First-principles data

* Li15Pb4 (space group I-43d), (111) surface: r2SCAN meta-GGA r2SCAN-calculated energy of nondissociative adsorption of NH3 -0.83 eV